Simulation summary

With DFT (r2SCAN), we obtain for Lu2Ni9AlH [Amm2] a conventional cell volume (26 atoms) of 319.0 Å³ and a volume per atom of 12.27 Å³.

With SevenNet-0 (machine-learned potential), we obtain for ZrN (zirconium nitride) [F-43m, no. 216] a cell volume of 124.3 Å³ and a number of formula units Z of 4.

With PET-OMat-S (machine-learned potential), we obtain for the Lu-Ni compound LuNi5 [P6/mmm, no. 191] a conventional cell volume of 79.01 Å³ and a number of atoms in the cell of 6.

Calculations on the Zr-V-Ga compound ZrV2Ga4 [I4/mmm, no. 139] with r2SCAN+SOC yield a unit cell volume of 213.4 Å³, a number of atoms in the cell of 14 and a volume per atom of 15.25 Å³.

With r2SCAN+rVV10, we obtain for SrLa3Si4 (strontium lanthanum silicide) [Imm2, no. 44] a cell volume V of 416.2 Å³ and a number of atoms in the cell of 16.

Calculations on the Zr-Ti-Co-Ga compound Zr2Ti2Co2Ga5 [P2/m, no. 10] with DFT (r2SCAN) yield a unit cell volume (11 atoms) of 176.4 Å³.

With PET-MAD-S 1.6 (machine-learned potential), we obtain for HfTa3Si4 (hafnium tantalum silicide) [Pmm2, no. 25] (remark: doubtful: it relaxed to a cell whose proportions differ from the given one's by over 8%) a unit-cell volume of 131.4 Å³ and a number of formula units Z of 1.

With mBEEF, we obtain for SrAu4Sb [F-43m] a cell volume (Z = 4) of 506.2 Å³.

Calculations on BaCo2B2 (barium cobalt boride) [I4/mmm, no. 139] with vdW-DF-cx yield a conventional cell volume of 145.9 Å³, a number of atoms in the cell of 10 and a volume per atom of 14.59 Å³.

Calculations on CuGeAsTe [R3m] with DFT (r2SCAN) yield a cell volume (hexagonal axes, Z = 3) of 294.5 Å³.

Calculations on CaTiO3 (calcium titanium oxide) [R-3, no. 148] with PBE0 yield a unit cell volume (hexagonal axes) of 361.5 Å³ and a number of formula units Z of 6.

Calculations on Ti [Im-3m, no. 229] with DFT-PBEsol yield a volume of the unit cell (2 atoms) of 33.02 Å³ and a volume per atom of 16.51 Å³.

With DFT-PBEsol, we obtain for ZrTiH2 (zirconium titanium hydride) [Pmmm, no. 47] a cell volume of 44.63 Å³ and a number of atoms in the cell of 4.

Calculations on Y6CoBi2 [Imm2] with DFT (r2SCAN) yield a unit-cell volume (Z = 4) of 1015 Å³.

Calculations on the Lu-Au-Al compound Lu2Au2Al [Immm, no. 71] with DFT (r2SCAN) yield a unit cell volume (10 atoms) of 212.5 Å³ and a volume per atom of 21.25 Å³.

Calculations on D024 Pd3Hf [P63/mmc, no. 194] with vdW-DF2 yield a cell volume V of 280.3 Å³ and a number of formula units Z of 4.

With DFT (r2SCAN), we obtain for NiSc7W12O48 (nickel scandium tungsten oxide) [P1, no. 1] a unit cell volume of 1225 Å³ and a number of formula units Z of 1.

Calculations on the Ti-Co-Pt-Al compound TiCoPtAl [Pmmm, no. 47] with DFT-PBEsol yield a conventional cell volume of 54.37 Å³ and a number of atoms in the cell of 4.

With DFT-PBE, we obtain for HfWC2 (hafnium tungsten carbide) [Pmm2, no. 25] a unit cell volume of 46.99 Å³, a number of atoms in the cell of 4 and a volume per atom of 11.75 Å³.

With r2SCAN+rVV10, we obtain for Sc2Se2S [Immm, no. 71] a unit cell volume of 228.1 Å³ and a number of formula units Z of 2.

Calculations on Ba2SrW2O9 (barium strontium tungsten oxide) [R-3m, no. 166] with BLYP yield a unit cell volume (hexagonal axes, Z = 3) of 620.4 Å³ and a volume per atom of 14.77 Å³.

Calculations on ScMoO4 (scandium molybdenum oxide) [P-1, no. 2] with r2SCAN+rVV10 yield a cell volume V (12 atoms) of 136.4 Å³.

Calculations on Mo2SiS6 [Aem2, no. 39] with r2SCAN+rVV10 yield a volume of the unit cell (36 atoms) of 820.4 Å³.

Calculations on Ba2TiSnO6 (barium titanium tin oxide) [P4/mmm, no. 123] with rigid-ion Morse (force field) yield a volume of the unit cell of 134.4 Å³, a number of formula units Z of 1 and a volume per atom of 13.44 Å³.

With DFT (r2SCAN), we obtain for Bi2RuO5 (bismuth ruthenium oxide) [P21/c, no. 14] a unit cell volume (Z = 4) of 471.4 Å³.

With DFT-PBEsol, we obtain for BaSr3Pt4In8 [Cm] a conventional cell volume of 777.6 Å³ and a number of atoms in the cell of 32.

Calculations on NaCuUS3 (sodium copper uranium sulfide) [Cmcm, no. 63] with DFT (r2SCAN) yield a unit-cell volume of 520.8 Å³ and a number of atoms in the cell of 24.

Calculations on the Ba-Zn-Ga compound BaZnGa3 [I-4m2, no. 119] with r2SCAN+D4+SOC yield a unit cell volume of 217.0 Å³, a number of atoms in the cell of 10 and a volume per atom of 21.70 Å³.

Calculations on Co2NiPtSi8 (cobalt nickel platinum silicide) [P2/m, no. 10] with PET-OMat-S (machine-learned potential) yield a unit cell volume of 164.6 Å³ and a number of atoms in the cell of 12.

With GAM, we obtain for V2C (vanadium carbide) [R-3m, no. 166] a unit cell volume (hexagonal axes, Z = 3) of 97.44 Å³.

With PET-OMat-S (machine-learned potential), we obtain for CeAuSb2 (cerium gold antimonide) [P4/nmm, no. 129] a conventional cell volume of 200.8 Å³ and a number of formula units Z of 2.

Calculations on the Ni-Hg-In compound NiHgIn4 [Cmmm, no. 65] with DFT (r2SCAN) yield a cell volume V (24 atoms) of 554.4 Å³.